DFT results

| Formula | Symmetry | Method | Result |
|---|---|---|---|
| intermetallic Ba$_{3}$Ir$_{4}$In$_{4}$ | I$\bar{4}$3m, #217 | r2SCAN meta-GGA | V$_{zz}$ at the Ba nucleus -19.3 ×10²¹ V/m²; Ba quadrupolar asymmetry parameter η$_{Q}$ 0.00; Ba NQCC (absolute value) 110 MHz; highest-frequency Ba NQR line 55.1 MHz; V$_{zz}$ at the In nucleus -21.3 ×10²¹ V/m²; In quadrupolar asymmetry parameter η$_{Q}$ 0.00 |
| nickel zirconium silicide Ni$_{2}$ZrSi | P6$_{3}$/mmc, #194 | r2SCAN meta-GGA | V$_{zz}$ at the Ni nucleus -0.26 ×10²¹ V/m²; Ni quadrupolar asymmetry parameter η$_{Q}$ 0.00; Ni NQCC (absolute value) 1.03 MHz; highest-frequency Ni NQR line 0.517 MHz; V$_{zz}$ at the Zr nucleus -4.89 ×10²¹ V/m²; Zr quadrupolar asymmetry parameter η$_{Q}$ 0.00 |
| C$_{22}$H$_{16}$N$_{2}$O$_{14}$ | P$\bar{1}$, #2 | r2SCAN+rVV10 | V$_{zz}$ at the N nucleus 4.06 ×10²¹ V/m²; N quadrupolar asymmetry parameter η$_{Q}$ 0.22; N NQCC (absolute value) 2.01 MHz; highest-frequency N NQR line 1.61 MHz |
| sodium terbium tungsten oxide Na$_{5}$TbW$_{4}$O$_{16}$ | I4$_{1}$/a, #88 | r2SCAN meta-GGA | V$_{zz}$ at the W nucleus -17.2 ×10²¹ V/m²; W quadrupolar asymmetry parameter η$_{Q}$ 0.18 |